Task: estimate the hybrid DFT (HSE06) result for KAsF6 (R-3m).
Answer: conventional cell volume (hexagonal axes) 361.1 Å³ and number of atoms in the cell 24

Q: What does DFT (PBE) give for Mo2CoNi (Pmmm)?
A: The conventional cell volume is 52.22 Å³ and the number of formula units Z is 1.

Q: What does MACE-MPA-0 (machine-learned potential) give for Hg2Mg3S4Se (I-4m2)?
A: The conventional cell volume is 512.1 Å³, the number of formula units Z is 2 and the volume per atom is 25.61 Å³.

Task: estimate the rev-vdW-DF2 result for inverse spinel NiFe2O4 (Imma).
Answer: conventional cell volume 283.6 Å³, number of formula units Z 4 and volume per atom 10.13 Å³

Q: What does DFT (PBEsol) give for luzonite-type InGa3N4?
A: The conventional cell volume is 98.57 Å³ and the number of atoms in the cell is 8.

Q: What does DFT (r2SCAN) give for TcC (P-6m2)?
A: The conventional cell volume is 19.54 Å³ and the number of formula units Z is 1.

Q: What does MACE-MPA-0 (machine-learned potential) give for Mg2YPt2 (I4/mmm)?
A: The conventional cell volume (10 atoms) is 202.2 Å³.

Q: What does PET-OMat-S (machine-learned potential) give for NiSi (Pmmn)?
A: The conventional cell volume (4 atoms) is 46.26 Å³.

Q: What does r²SCAN+rVV10 give for TlAsS2 (P-1)?
A: The conventional cell volume (Z = 2) is 208.1 Å³.

Q: What does DFT (r2SCAN) give for Zr3TiSi4 (Pm)?
A: The conventional cell volume is 135.9 Å³, the number of formula units Z is 1 and the volume per atom is 16.99 Å³.

Q: What does hybrid DFT (HSE06) give for Ca2AlGeAs (P2_1/m)?
A: The conventional cell volume (Z = 2) is 247.4 Å³ and the volume per atom is 24.74 Å³.

Q: What does DFT (r2SCAN) give for ScRhPb (Pnma)?
A: The conventional cell volume is 244.3 Å³ and the number of atoms in the cell is 12.